First-principles data

monoclinic Ca3GaSn3 [C2/m] was studied in DFT-r2SCAN (remark: metallic, and in good metals electrons carry most of the heat), where its bulk/shear modulus ratio equals 2.22, its longitudinal sound velocity v_L equals 3.87 km s⁻¹, its v_t equals 2.06 km s⁻¹, its average sound velocity equals 2.30 km s⁻¹, its Θ_D equals 225 K and its κ_ph,min equals 0.48 W/(m·K).

Within DFT-r2SCAN, orthorhombic BiAuO3 [Pbcm] is found to have a bulk/shear modulus ratio of 2.49, a longitudinal sound velocity v_L of 3.67 km s⁻¹, a v_t of 1.88 km s⁻¹, an average sound velocity of 2.10 km s⁻¹, a Θ_D of 255 K and a κ_ph,min of 0.68 W/(m·K).

Within DFT-r2SCAN, rhombohedral Sc4MgPd2Ag [R-3m] (remark: metallic, and in good metals electrons carry most of the heat) is found to have a bulk/shear modulus ratio of 3.44, a longitudinal sound velocity v_L of 4.74 km s⁻¹, a v_t of 2.17 km s⁻¹, an average sound velocity of 2.45 km s⁻¹, a Θ_D of 271 K and a κ_ph,min of 0.70 W/(m·K).

Within r2SCAN+U, monoclinic SrCoAs2O7 [P2_1/c] is found to have a bulk/shear modulus ratio of 1.81, a longitudinal sound velocity v_L of 4.89 km s⁻¹, a v_t of 2.76 km s⁻¹, an average sound velocity of 3.07 km s⁻¹, a Θ_D of 380 K and a κ_ph,min of 1.0 W/(m·K).